Simulation summary

Ti₂RhZn (P4/mmm, tetragonal)
functional: r²SCAN
states at the Fermi level: 0.79 per eV per atom

Mg₂RhIn₃ (Pmma, orthorhombic)
functional: r²SCAN
interband ε2 (3 eV): 17
interband ε2 (5 eV): 4.7